{"compound": "rhodium platinum germanide RhPtGe", "space_group": "P-62m", "method": "r²SCAN", "total spin moment [μB/formula unit]": 0.00}
{"compound": "Fe4Al3 intermetallic", "space_group": "I4/mmm", "method": "r²SCAN", "magnetic moment per formula unit [μB]": 0.00}
{"compound": "zinc tin fluoride ZnSnF6", "space_group": "R-3", "method": "HSE", "total spin moment [μB/formula unit]": 0.00}
{"compound": "lanthanum silver oxide La4AgO7", "space_group": "C2/m", "method": "r2SCAN+rVV10", "magnetic moment [μB/formula unit]": 0.00}
{"compound": "β-cristobalite SiO2", "space_group": "Fd-3m", "method": "r²SCAN", "M_tot [μB per formula unit]": 0.00}
{"compound": "RbNaV2O6", "space_group": "P-1", "method": "r²SCAN", "net moment [μB/formula unit]": 0.00}
{"compound": "GdU2O5F", "space_group": "Imm2", "method": "HSE", "net moment [μB/formula unit]": 3.00}
{"compound": "V2Mo2SSe7", "space_group": "P3m1", "method": "HSE", "remark": "another spin order may be lower", "net moment per formula unit [μB]": 2.00}
{"compound": "vanadium molybdenum carbide VMo2C2", "space_group": "R-3m", "method": "r²SCAN", "total magnetization per formula unit [Bohr magnetons]": 0.00}
{"compound": "Ge2TcO6", "space_group": "P2_1/c", "method": "r²SCAN", "total magnetic moment per formula unit [μB]": 0.00}
{"compound": "lithium titanium silicide Li6TiSi", "space_group": "Pmmn", "method": "r²SCAN", "remark": "the magnetic order is undecided", "total magnetization per formula unit [Bohr magnetons]": 0.10}
{"compound": "LaPt2AlSn intermetallic", "space_group": "P4/nmm", "method": "r²SCAN", "magnetic moment [μB per formula unit]": 0.00}
{"compound": "CsSn3SiB7N7F11", "space_group": "P1", "method": "HSE", "total magnetization per formula unit [Bohr magnetons]": 0.00}
{"compound": "K2NiF4-type Sr2FeO4", "method": "r²SCAN", "net magnetic moment [μB/formula unit]": 3.83}
{"compound": "niobium zirconium chromium nitride NbZrCrN3", "space_group": "I4mm", "method": "optB88-vdW", "net moment [μB/formula unit]": 0.00}
{"compound": "sodium scandium titanium sulfide Na2ScTiS4", "space_group": "P2/m", "method": "r²SCAN", "remark": "other calculations of this phase find no net moment", "M_tot [μB per formula unit]": 1.00}
{"compound": "Co3Fe2Ni", "space_group": "Pmm2", "method": "r²SCAN", "remark": "another spin order may be lower", "net moment per formula unit [μB]": 11.52}
{"compound": "europium technetium boride EuTcB4", "space_group": "Cmmm", "method": "r²SCAN", "magnetic moment per formula unit [μB]": 6.64}
{"compound": "FeNi5As", "space_group": "P4/mmm", "method": "GGA-PBEsol", "remark": "other calculations of this phase find no net moment", "net moment [μB/formula unit]": 4.74}
{"compound": "potassium barium sulfide K2Ba2S3", "space_group": "I2_13", "method": "r²SCAN", "magnetic moment [μB per formula unit]": 0.00}
{"compound": "ZnSiO3", "space_group": "Pnma", "method": "r²SCAN", "magnetic moment [μB/formula unit]": 0.00}
{"compound": "NaMnSi2O6", "space_group": "C2/c", "method": "r²SCAN", "total spin moment [μB/formula unit]": 4.0}
{"compound": "Zr2Co17 intermetallic", "space_group": "R-3m", "method": "r²SCAN", "total magnetic moment per formula unit [μB]": 27.47}
{"compound": "scandium aluminum germanide ScAlGe", "space_group": "Cmcm", "method": "r²SCAN", "net magnetic moment [μB per formula unit]": 0.00}